Compound & Space group & Case & Functional & Theoretical band gap energy E_g of the photodiode material [eV] \\
\hline
HfGe2O6 & C2/c, #15 & wavelength: 155, thickness: 2000, diameter: 50, bias: 3, gap: HSE06, bands: semilocal & HSE06, with r²SCAN's spin-orbit correction & 5.97 \\